Calculated properties

Crystal & Space group & Functional & Density of states within about 0.4 eV of the Fermi energy [states/eV per atom] \\
\hline
NbWMo2Se8 & Imm2 & r2SCAN+D3(BJ) & 0.255 \\